1. Fe2Li4O5 (Cmmm, No. 65): r2SCAN meta-GGA magnetic transition temperature from mean-field theory (MFT) 917 K, Weiss temperature -842 K
2. O24P6V4Zn3 (P-1, No. 2): r²SCAN+U magnetic transition temperature from mean-field theory (MFT) 87 K, Weiss temperature -41 K, magnon energy bandwidth 12 meV, maximum spin-wave velocity 1.7 km/s, slowest spin-wave velocity v_sw 0.88 km/s
3. RaMnP2O7 (P-1): r²SCAN+U magnetic transition temperature from mean-field theory (MFT) 11 K, Weiss temperature -9.9 K, magnon energy bandwidth 1.2 meV, maximum spin-wave velocity 0.85 km/s, slowest spin-wave velocity v_sw 0.06 km/s
4. ThCr2Si2-type KNi2Se2 (I4/mmm): r2SCAN meta-GGA magnetic transition temperature from mean-field theory (MFT) 792 K, Weiss temperature 792 K, magnon energy bandwidth 702 meV
5. LiO4Ti2 (C2/m, No. 12): r2SCAN meta-GGA magnetic transition temperature from mean-field theory (MFT) 218 K, Weiss temperature -164 K
6. Fe2O9Sr3Y (P-3m1, No. 164): r2SCAN meta-GGA magnetic transition temperature from mean-field theory (MFT) 372 K, Weiss temperature 372 K, magnon energy bandwidth 121 meV
7. C4H12F3FeN2O4S (P-1, No. 2): r²SCAN+rVV10 magnetic transition temperature from mean-field theory (MFT) 196 K, Weiss temperature -203 K, magnon energy bandwidth 20 meV